First-principles data

tetragonal CuFePd₆ (P4/mmm); r²SCAN; Fe 3d projected DOS at the Fermi level (states/eV per Fe atom): 0.62; Pd 4d projected DOS at the Fermi level (states/eV per Pd atom): 0.83; Cu 3d projected DOS at the Fermi level (states/eV per Cu atom): 0.26
trigonal AlCrF₆ (P-31c); r2SCAN+U; m_e*: 45.00 m0